crystal & space group & functional & remark & highest optical phonon frequency at Γ [cm-1] \\
\hline
BaMgYTaO6 & F-43m & MACE-MPA-0 (machine-learned potential) & without LO-TO splitting & 815 \\
LiSrBS$_3$ & Pnma, no. 62 & r2SCAN & has imaginary modes; without LO-TO splitting & 844 \\